{"formula": "Zr7In3N2", "sg": "Cmmm", "case": "isolated Sc solute atom", "xc": "DFT-r2SCAN", "E_sol(Sc) [eV]": -0.90, "E_sol(Sc) at the solubility limit [eV]": -0.14, "change in supercell volume due to one Sc atom [Å3]": -0.7}